Computed values

PET-OMAD-S (machine-learned potential) run on Ga2InN3 (space group Cmc2_1) finished: unit-cell volume = 303.5 Å³, number of atoms in the cell = 24, volume per atom = 12.64 Å³
PET-OMAD-S (machine-learned potential) run on Cs2PdTe2 (space group Immm) finished: conventional cell volume = 371.2 Å³, number of atoms in the cell = 10
DFT-LDA run on AuIn2Pd (space group P-3m1) finished: cell volume (4 atoms) = 81.27 Å³
rVV10 run on C2F6O6S2Zn (space group R-3) finished: volume of the unit cell (hexagonal axes) = 657.0 Å³, number of atoms in the cell = 51, volume per atom = 12.88 Å³
LAK run on CsCl-type MgPd finished: unit cell volume (Z = 1) = 32.93 Å³, volume per atom = 16.47 Å³
rSCAN run on InSn (space group P3m1) finished: cell volume (4 atoms) = 107.3 Å³
HSE06 hybrid DFT run on BiNaO6Ti2 (space group Pmm2) finished: unit-cell volume (10 atoms) = 127.8 Å³
rev-vdW-DF2 run on Se2Sn (space group C2/m) finished: unit cell volume (Z = 6) = 471.7 Å³